First-principles data

compound & symmetry & case & functional & remark & E_f [eV atom⁻¹] & experiment \\
\hline
V₂TiO₅ & Cmcm & - & r²SCAN & - & -2.89 & - \\
LaPd6Cu6 & Immm & - & r²SCAN & - & -0.34 & - \\
MnSn₂S₄ & Imma & - & r²SCAN & - & -0.56 & - \\
Pb₃AsClBr₂ & P4/mmm & - & TM & - & -0.66 & - \\
Fe2Ir & Cmcm & - & r²SCAN & - & -0.16 & - \\
VPd₂Pt₃ & P2₁/m & - & r²SCAN & - & -0.34 & - \\
Ta₅WCN₅ & P3m1 & - & HSE & - & -0.94 & - \\
La₂TeI₂ & R-3m & - & r²SCAN+rVV10 & - & -1.73 & - \\
PbNi2F6 & P-31m & - & r²SCAN+U & - & -2.39 & - \\
ZnRh₃ & I4/mmm & - & r²SCAN & - & -0.20 & - \\
KMnPuSe₃ & Cmcm & - & r²SCAN+rVV10 & - & -1.51 & - \\
CaNbO3 & Pnma & - & r²SCAN & - & -3.06 & - \\
AlBiTe & Cmc21 & - & HSE & doubtful: it includes the strain energy of another functional's geometry & -0.18 & - \\
Na₃MnNp₂N₆ & C2/m & - & r²SCAN & - & -0.88 & - \\
NbO₂ & P2₁/c & nonmagnetic calculation & r²SCAN & - & -2.78 & NbO2 (I41/a): formation enthalpy = -799 kJ/mol (298 K) \\
LiPbCoH6 & P3m1 & - & RPA@r²SCAN & doubtful: it includes the strain energy of another functional's geometry & 0.07 & - \\
Rh₈SnSb₂ & Immm & - & r²SCAN & - & -0.26 & - \\
NaGaS₂ & I-42d & - & r²SCAN & - & -1.15 & - \\
CdLaPt₂Al₂ & P-3m1 & - & DFT-LDA & - & -0.86 & - \\
Ag₂PdAuSn₂ & P4/nmm & - & r²SCAN & - & -0.14 & - \\
Mo₃Ag₄Cu & P2/m & - & r²SCAN & - & 0.53 & - \\
Li₂Mo₂O₅(SeO₃)₂ & Pmn2₁ & - & B3LYP & - & -1.71 & - \\
Ti₄Ni & I4/m & - & DFT-LDA & doubtful: it includes the strain energy of another functional's geometry & -0.14 & - \\
Sr₂ScNpS₆ & P2₁/c & - & r²SCAN & - & -2.06 & - \\
K₃GaF₆ & Fm-3m & - & r²SCAN+rVV10 & - & -3.08 & - \\
GaAlPSb & P3m1 & - & r²SCAN & - & -0.30 & - \\
V2NiPt9 & P4/mmm & - & r²SCAN & - & -0.40 & - \\
AmI₂ & P2₁/c & - & r²SCAN+rVV10 & - & -1.62 & - \\
RhIr₂Zn₃Ga₃ & P-62m & - & r²SCAN & - & -0.36 & - \\
ordered RaTe₀.₅Se₀.₅ & R-3m & - & r²SCAN+rVV10 & - & -2.11 & - \\
Sr2PdAl & R3m & - & HSE & doubtful: it includes the strain energy of another functional's geometry & -0.53 & - \\
Y₆Pd₂C & P2₁/c & - & r²SCAN & - & -0.55 & - \\